Computed values

## tetragonal Al2GaZn (space group No. 123)
r2SCAN+rVV10 results
magnetic moment: 0.00 μB per atom

## Na2PdF4 (space group P21/c), (100) surface, ending in Na over 2 F, from the bulk band edges
HSE results
surface electron affinity: 2.40 eV

## monoclinic Pd8Fe2Sc (space group No. 12)
r²SCAN results
field gradient Vzz (Sc): -0.64 ×10²¹ V/m²
field gradient's asymmetry (Sc): 0.71
quadrupole coupling size (Sc): 3.43 MHz
highest NQR line (Sc): 0.696 MHz
field gradient Vzz (Fe): 1.71 ×10²¹ V/m²
field gradient's asymmetry (Fe): 0.43

## tetragonal VBaO2H (space group No. 123)
SCAN+rVV10 results
magnetic moment: 0.40 μB per atom